monoclinic Sr3InAs3 (space group #8)
functional: DFT-r2SCAN
density: 4.77 g cm⁻³
cohesive energy: 3.48 eV atom⁻¹
density of states at the Fermi energy: 0.017 per eV per atom

orthorhombic ordered Na0.5Li0.5BaSb (space group #59)
functional: DFT-PBE
density: 4.47 g cm⁻³
energy relative to competing phases: 28 meV per atom
cohesive energy: 2.87 eV atom⁻¹

hexagonal cesium auride (CsAu) (space group #194)
functional: DFT-PBE
density: 4.34 g cm⁻³
energy relative to competing phases: 47 meV per atom
cohesive energy: 2.15 eV atom⁻¹
experiment: CsAu (CsCl type, Pm-3m): density = 7.065 g/cm³

LaB2C4 (space group Cmmm)
functional: DFT-r2SCAN
density: 4.30 g cm⁻³
energy relative to competing phases: 55 meV per atom
cohesive energy: 6.99 eV atom⁻¹
density of states at the Fermi energy: 0.15 per eV per atom

hexagonal RbZnAs (space group #187)
functional: DFT-r2SCAN
density: 4.41 g cm⁻³
energy relative to competing phases: -85 meV per atom
cohesive energy: 2.27 eV atom⁻¹

rhombohedral GdBiBr6 (space group #146)
functional: r2SCAN+rVV10
density: 5.01 g cm⁻³
energy relative to competing phases: 12 meV per atom
cohesive energy: 3.42 eV atom⁻¹

triclinic Fe5Rh3O12 (space group #1)
functional: r2SCAN+U
density: 6.24 g cm⁻³
energy relative to competing phases: 35 meV per atom

ilmenite-type manganese metastannate
functional: r2SCAN+rVV10
density: 6.18 g cm⁻³
energy relative to competing phases: 31 meV per atom
cohesive energy: 5.03 eV atom⁻¹